Simulation summary

We ran r2SCAN+D3(BJ) on MoVS2Se2 in P-6m2 and found that its total magnetic moment per formula unit is 0.96 μB. We ran r2SCAN meta-GGA on Al<sub>2</sub>CaO<sub>4</sub> in P2<sub>1</sub> and found that its total magnetic moment per formula unit is 0.00 μB. We ran DFT-LDA on CuMoO4 in C2/c and found that its total magnetic moment per formula unit is 0.73 μB. We ran r2SCAN meta-GGA on Bi<sub>4</sub>Sr<sub>4</sub>NaK<sub>3</sub> in P-3m1 and found that its total magnetic moment per formula unit is 0.00 μB. We ran r2SCAN meta-GGA on Au<sub>2</sub>LaSi<sub>2</sub> in I4/mmm and found that its total magnetic moment per formula unit is 0.00 μB. We ran OFR2 on covellite CuS and found that its total magnetic moment per formula unit is 0.00 μB. We ran r2SCAN+rVV10 on ZnCuLuTe<sub>3</sub> in R3m and found that its total magnetic moment per formula unit is 0.00 μB. We ran r2SCAN+rVV10 on BiIn<sub>2</sub>Sb in I-42d and found that its total magnetic moment per formula unit is 0.00 μB.